Calculated properties

Task: estimate the r2SCAN+rVV10 result for ordered Rb1.5Li0.5NpS3 [C2/m, no. 12].
Answer: E_hull 12 meV atom⁻¹, cohesion energy 4.43 eV atom⁻¹, density ρ 4.77 g/cm^3 and formation enthalpy with spin-orbit coupling -1.725 eV atom⁻¹

Task: estimate the DFT-PBEsol result for Sn3GeTe4 [Pmmm].
Answer: density ρ 6.592 g/cm^3 and average distance from each atom to its closest neighbor 3.055 Å

Q: What does DFT (r2SCAN) give for Y3P2S [P-3m1]?
A: The formation enthalpy is -2.07 eV atom⁻¹.

Q: What does r2SCAN+U give for USrLiBr6 [P-31c, no. 163]?
A: The computed bandgap is 2.58 eV.